DFT results

r2SCAN+rVV10 shifted to the HSE06 gap predicts that rhombohedral RbGaAl2Br8 (rubidium gallium aluminum bromide) (R-3) has an energy at which direct absorption first reaches 1 per micrometre of 4.77 eV, a computed E_onset − Eg of 0.15 eV, an energy at which direct absorption first reaches 10 per micrometre of 4.98 eV, a direct contribution to the absorption coefficient at 589 nm of 0.00 per μm and a photovoltaic efficiency limit of a 0.5 μm film from direct optical transitions of 0.0 %.